## InSbS (Pnma)
HSE06+D3 results
remark: relaxed again to a volume 9% smaller than its try's, with a line 90% as strong at 193 cm⁻¹
frequency of the strongest Raman line in HSE06: 175 cm⁻¹

## Eu2Si2O7 (P21/c)
r²SCAN results
mean Bader charge (Eu): 2.19 e
mean Bader charge (Si): 3.31 e
mean Bader charge (O): -1.57 e

## YAuO2 (P63/mmc), -0.5% biaxial strain in the (0001) plane
PBEsol results
volume: 16 Å³ per atom

## RhCoTe4 (P2/m)
r²SCAN+rVV10 results
states at the Fermi level: 0.49 per eV per atom

## VMgO2 (P2/c), (201) slab
r²SCAN results
remark: may be polar
surface energy: 1.6 J/m²

## Zn2Rh3Ta (Cmmm)
r²SCAN results
nearest neighbours (Ta–Rh): 2.59 Å
nearest neighbours (Rh–Zn): 2.60 Å

## Zn2PtBa2 (C2/m)
r²SCAN results
electrons per atom (filled shells, Ba 5p): 6.0
band centre from the Fermi level (filled shells, Ba 5p): -14.07 eV
electrons per atom (filled shells, Pt 5d): 9.5
band centre from the Fermi level (filled shells, Pt 5d): -2.98 eV
electrons per atom (filled shells, Zn 3d): 10
band centre from the Fermi level (filled shells, Zn 3d): -7.45 eV

## Rb2Zn5Sb4 (Cmcm)
r²SCAN+rVV10 results
states at the Fermi level: 0.021 per eV per atom